Formula & Symmetry & Method & Remark & Total spin moment [μB/formula unit] \\
\hline
InMoNbTe₄ & No. 57 & HSE06 hybrid DFT & - & 0.00 \\
CoO₅ScSr & No. 15 & r²SCAN+U & - & 4.0 \\
CdInLiS₄Zn & No. 10 & HSE06+D3 & - & 0.00 \\
Cu₂F₁₂Sr₅ & No. 12 & r²SCAN+rVV10 & - & 0.00 \\
Cl₉CsRb₂Sb₂ & No. 164 & r²SCAN+rVV10 & - & 0.00 \\
Bi₁₅Co₁₃Zr₁₅ & No. 44 & r2SCAN meta-GGA & - & 0.00 \\
ClINi & No. 160 & r²SCAN+rVV10 & other calculations of this phase find no net moment & 2.00 \\
TbBiSe3 & R3m & r2SCAN meta-GGA & 4f moments left out & 0.00 \\
AsBaMn₂O₈V & No. 122 & r²SCAN+U & - & 0.00 \\
RbMnSn2Cl8 & P-1 & r²SCAN+U+rVV10 & - & 4.00 \\
Ba3CoO3I2 & P-6m2 & r²SCAN+U & the magnetic order is undecided & 3.00 \\
Au₃V & No. 194 & r2SCAN meta-GGA & not the ground state & 3.08 \\
BSnTa₃ & No. 63 & r²SCAN+rVV10 & - & 0.00 \\
InSbSe & P-3m1 & r²SCAN+rVV10 & - & 0.00 \\
AgCaIn₄ & No. 63 & r2SCAN meta-GGA & - & 0.00 \\
AgNi₇ & No. 225 & HSE06 hybrid DFT & doubtful: the cells may be in different spin or electronic states, so their differences needn't come from the stated change; another spin order may be lower & 7.31 \\
Ag₅CuGa₂Zn₄ & No. 25 & r2SCAN meta-GGA & - & 0.00 \\
ZnCrF4 & C2/m & r²SCAN+U & - & 4.00 \\
CaCoIn₃Tl & No. 51 & DFT (PBE) & - & 0.00 \\
NH₄Mo₆S₁₂·3NH₃ & No. 6 & r²SCAN+rVV10 & - & 0.00 \\
FeGe₂NaO₆ pyroxene & - & WC & not the ground state & 5.0 \\
Ga₂GeTe & No. 122 & DFT (PBEsol) & - & 0.00 \\
O3-NaCrO2 & R-3m & r²SCAN+U & - & 0.00 \\
Co₄Fe₈Ge₃Sn & No. 215 & r²SCAN-L & another spin order may be lower & 21.29 \\